Au3In in I4/mmm was studied in r2SCAN meta-GGA, where its real part of the dielectric function at 633 nm equals -18 and its ε2 at 633 nm equals 13. The (010) surface of UO3 in Pnma was studied in r2SCAN meta-GGA, where its surface ionization potential equals 7.23 eV.